DFT results

SiP2Se6 (R3) was studied in r²SCAN+SOC (remark: The undoped crystal's own electrons and holes change the coefficient by 10 μV/K or more up to 10¹⁸ per cm³ at 900 K, and the second set's often at heavier doping and lower temperature too. Those values hang on the gap, and on giving electrons and holes the same relaxation time. r2SCAN usually makes a gap too narrow. HSE06 gives these bands a gap of 1.72 eV), where its intrinsic carrier conc. (T = 900 K) equals 6.5e+16 cm^-3.